PtS (space group P42/mmc), at 2.5 GPa by PET-OMAD-S (machine-learned potential) => lowest optical phonon frequency at Γ (imaginary shown as negative) 105.9 1/cm, direction-averaged CLTE at 300 K 2.029 ×10⁻⁶ K⁻¹, CTE perpendicular to c at 300 K -5.622 ×10⁻⁶ K⁻¹, linear thermal expansion coefficient parallel to the c axis at 300 K 17.33 ×10⁻⁶ K⁻¹, Grüneisen coefficient at a temperature of 300 K 0.398, constant-pressure heat capacity at 300 K 43.36 J/(mol K); vs expt.: PtS (P42/mmc) at ambient pressure: heat capacity 43.4 J/(mol K) (298.15 K)
pyrite-type nickel diarsenide (NiAs2) (space group No. 205) by PET-OMAD-S (machine-learned potential) => lowest optical phonon frequency at Γ (imaginary shown as negative) 95.37 1/cm, direction-averaged CLTE at 300 K 8.769 ×10⁻⁶ K⁻¹, Grüneisen coefficient at a temperature of 300 K 1.308, constant-pressure heat capacity at 300 K 70.05 J/(mol K), S(298.15 K) 89.22 J/(mol K)